First-principles data

PBEsol gives AgAu4Sn (space group F-43m, No. 216) a heat of formation of 0.0 eV atom⁻¹.